Computed values

## Lu$_{3}$FeO$_{6}$ in Cmc2$_{1}$, on the lattice of La3FeO6
LAK results
largest spin moment on one atom: 4.012 μB